Simulation summary

zinc-blende indium monophosphide (space group No. 216), Si–Si complex (Si_In–Si_In) by DFT-r2SCAN -> pair binding energy for Si_In (q = +1) + Si_In (q = +1) → (Si_In-Si_In) (q = +2) (isolated defects minus complex) -0.40 eV
β-Si3N4 (space group P63/m), C on N's site next to interstitial O by PBE0 (remark: the host may rearrange around C_N–O_i(-3); the host may rearrange around O_i(-2)) -> pair binding energy for C_N (q = -1) + O_i (q = -2) → (C_N-O_i) (q = -3) (isolated defects minus complex) -0.78 eV
4H-carborundum, P–O complex (P_C–O_i) by DFT-HSE06 (remark: P_C–O_i(+1) is lower with its parts further apart) -> pair binding energy for P_C (q = +1) + O_i (q = 0) → (P_C-O_i) (q = +1) (isolated defects minus complex) -0.14 eV
zinc-blende GeSi, C–vacancy complex (C_Si–Va_Si), an ordered alloy by DFT-HSE06 (remark: C_Si–v_Si can rearrange into a lower defect; C_Si(0) can rearrange into a lower defect) -> pair binding energy for Fermi level at the valence band maximum (isolated defects minus complex) 0.14 eV, pair binding energy for Fermi level in the middle of the gap (isolated defects minus complex) 0.08 eV